[r2SCAN meta-GGA] InZnCu₂Se₄ [I4̄2m]: volume of the conventional unit cell (16 atoms) = 367.4 Å³
[r2SCANh] Sr₁₆Ge₇RuO₃₂ [P1]: unit cell volume = 832.2 Å³, number of formula units Z = 1
[r2SCAN meta-GGA] PtSc₃Ge₃ [C2/m]: unit-cell volume (28 atoms) = 517.2 Å³
[HSEsol] lead tetraborate [Pmn2₁]: unit-cell volume = 200.9 Å³, number of formula units Z = 2
[r2SCAN meta-GGA] CuAu2NbS4 [P-42m]: volume of the conventional unit cell = 191.5 Å³, number of formula units Z = 1, volume per atom = 23.94 Å³
[DFT (PBEsol)] Sc₃Sb₂S [P3̄m1]: cell volume V (6 atoms) = 130.6 Å³, volume per atom = 21.76 Å³
[r2SCAN meta-GGA] Ag₂Ti₃ [I4/mmm]: volume of the conventional unit cell (Z = 2) = 169.4 Å³
[r2SCAN meta-GGA] Pt2GeSi [P21/m]: cell volume V = 126.2 Å³, number of formula units Z = 2
[r2SCAN meta-GGA] K3NaTc2O8 [C2/m]: cell volume V (28 atoms) = 467.0 Å³
[DFT-LDA] boron nitride [P6̄m2]: unit cell volume (Z = 2) = 34.27 Å³
[r2SCAN meta-GGA] CaMgMo6Se8 [P-1]: cell volume V = 348.8 Å³, number of formula units Z = 1
[r2SCAN meta-GGA] lead nickel tungstate [Fm3̄m]: unit cell volume (Z = 4) = 501.8 Å³
[DFT (PBE)] DyMo2Fe10 [Immm]: cell volume (Z = 2) = 344.0 Å³, volume per atom = 13.23 Å³
[PET-OMat-S (machine-learned potential)] Sc₃Se₂S₂ [C2/m]: unit cell volume (14 atoms) = 314.2 Å³
[HSEsol] PtZn₃₀Te₂₄S₅ [C2]: conventional cell volume (Z = 2) = 3130 Å³, volume per atom = 26.08 Å³
[r2SCANh] Ta₁₆TiBa₇O₄₈ [P3̄1m]: unit cell volume = 1092 Å³, number of atoms in the cell = 72
[rVV10] C₈H₉IN₂O₃ [P1̄]: cell volume (Z = 2) = 505.5 Å³, volume per atom = 10.99 Å³
[MS1] Ni₂Nb [I4/mmm]: unit-cell volume = 77.17 Å³, number of atoms in the cell = 6
[DFT (PBEsol)] SrAl2S4 [I422]: unit-cell volume (14 atoms) = 318.9 Å³
[rigid-ion Morse (force field)] TiSi₂O₆ [C2]: unit cell volume (Z = 2) = 258.4 Å³
[rigid-ion Morse (force field)] titanium(IV) oxide [P3₁21]: unit cell volume = 172.7 Å³, number of formula units Z = 3
[r2SCAN meta-GGA] Cs5Au7As4 [P-3m1]: cell volume V = 563.0 Å³, number of formula units Z = 1
[r2SCAN meta-GGA] MgPb₂F₆ [Fmm2]: volume of the unit cell = 491.0 Å³, number of formula units Z = 4, volume per atom = 13.64 Å³
[N12] CdMgS₂ [R3̄m]: conventional cell volume (hexagonal axes) = 282.8 Å³, number of atoms in the cell = 12